Computed values

| Compound | Space group | Method | Result |
|---|---|---|---|
| orthorhombic bismuth titanium niobium oxide (BiTiNbO₆) | #33 | r2SCAN meta-GGA | volume of the conventional unit cell 443.5 Å³; number of formula units Z 4 |
| Mg2Ta3O8 | C2/m | r2SCAN meta-GGA | volume of the conventional unit cell (Z = 2) 306.1 Å³; volume per atom 11.77 Å³ |
| Na3Mg2BiO6 | C2/m | HSE06 hybrid DFT | volume of the conventional unit cell (Z = 2) 276.1 Å³ |
| cubic vanadium germanide (VGe) | #198 | HSE06 hybrid DFT | volume of the conventional unit cell (Z = 4) 111.8 Å³ |
| rhombohedral Li2 P1 Pb2 Sb1 | #160 | AM05 | volume of the conventional unit cell (hexagonal axes) 490.3 Å³; number of formula units Z 3 |
| cubic Rb₂Se | - | PET-MAD-S 1.6 (machine-learned potential) | volume of the conventional unit cell 518.9 Å³; number of formula units Z 4 |
| monoclinic Br4 Cs2 I2 Th1 | #12 | PET-OMat-S (machine-learned potential) | volume of the conventional unit cell (18 atoms) 826.0 Å³ |
| tetragonal ruthenium boride (RuB) | #109 | r2SCAN meta-GGA | volume of the conventional unit cell 80.96 Å³; number of atoms in the cell 8 |
| orthorhombic MnCu₅Al₆ intermetallic | #71 | r2SCAN meta-GGA | volume of the conventional unit cell 310.3 Å³; number of atoms in the cell 24 |
| NbMo8 | I4/mmm | r2SCAN meta-GGA | volume of the conventional unit cell (18 atoms) 285.6 Å³ |
| Sn8Si7C | R3m | BEEF-vdW | volume of the conventional unit cell (hexagonal axes, Z = 3) 1287 Å³ |
| hexagonal titanium vanadium indium carbide (TiVInC) | #186 | GGA-PBEsol | volume of the conventional unit cell 110.4 Å³; number of formula units Z 2 |
| cubic barium lead platinum oxide (Ba₂PbPtO₆) | #225 | GGA-PBE | volume of the conventional unit cell (Z = 4) 608.8 Å³ |
| CeMnSi | P4/nmm | r2SCAN meta-GGA | volume of the conventional unit cell 125.9 Å³; number of formula units Z 2; volume per atom 20.99 Å³ |
| orthorhombic Ca3 Ge1 O1 | #74 | GGA-PBEsol | volume of the conventional unit cell (Z = 4) 408.0 Å³ |
| orthorhombic Ge1 O4 Si1 | #43 | rigid-ion Morse (force field) | volume of the conventional unit cell 739.2 Å³; number of formula units Z 8 |